[r²SCAN] ordered CdSe0.375Te0.625 (No. 156): conventional cell volume = 525.3 Å³, number of atoms in the cell = 16
[MACE-MPA-0 (machine-learned potential)] CsH2AsO4 (No. 11): cell volume (16 atoms) = 267.0 Å³
[r2SCAN+U] Magnéli phase V5O9 (P-1): conventional cell volume = 282.2 Å³, number of formula units Z = 2
[EAM (force field)] Fe5PdPt6 (Immm): volume of the conventional unit cell (24 atoms) = 316.0 Å³, volume per atom = 13.17 Å³
[GGA-PBEsol] layered LiTiO2 (R-3m): unit-cell volume (hexagonal axes) = 106.2 Å³, number of atoms in the cell = 12
[r2SCAN+U] CrMnGeO6 (No. 33): volume of the conventional unit cell = 332.3 Å³, number of atoms in the cell = 36
[HSE06+D3(BJ)] ordered In1.5Al0.5Te3 (No. 8): unit cell volume (20 atoms) = 611.7 Å³
[DFT-LDA] BiRbS2 (No. 166): conventional cell volume (hexagonal axes) = 330.6 Å³, number of formula units Z = 3
[GGA-PBEsol] Hg2MgTe3 (No. 9): cell volume V (Z = 4) = 820.2 Å³
[r²SCAN] La2MgZn (P4/mmm): unit cell volume (4 atoms) = 115.4 Å³, volume per atom = 28.85 Å³
[PET-OMAD-S (machine-learned potential)] Tl4Pt3IrSr2 (No. 115): cell volume (10 atoms) = 232.8 Å³
[GGA-PBE] B2 ZrRu (Pm-3m): unit cell volume = 34.96 Å³, number of atoms in the cell = 2